Simulation summary

Task: estimate the PBEsol result for Rb₂Ag₂ThO₄ (space group C2/m) (remark: without LO-TO splitting).
Answer: highest phonon wavenumber at q = 0 (without LO–TO splitting) 620 cm⁻¹

Q: What does optB86b-vdW give for SiO2 (space group P6222) (remark: doubtful: it includes the strain energy of another functional's geometry)?
A: The formation energy per atom is -2.92 eV atom⁻¹.
In experiments on SiO2 (alpha, P3121), the formation enthalpy is -910.94 kJ/mol (298 K).

Task: estimate the HISS result for Pt2Pd3Ni3 (space group Pmmm) (remark: doubtful: the cell isn't fully relaxed).
Answer: cell volume per atom 14.0 Å^3/atom

Task: estimate the HSE06 result for ScCr2S4 (space group Imma).
Answer: calculated energy gap for one spin direction 2.30 eV